{"compound": "La₂Mg₃Co₂Al intermetallic", "space_group": "Cm, No. 8", "method": "r2SCAN", "absorption of a small sphere in water (400 to 700 nm) [μm²/μm³]": 16, "absorption of a small sphere in water (700 to 1350 nm) [μm²/μm³]": 6.4}
{"compound": "YbCu₂ intermetallic", "space_group": "P6₃/mmc, No. 194", "method": "r2SCAN", "width of hyperbolic range [eV]": 0.00, "mean interband ε2 from 800 to 2500 nm": 58}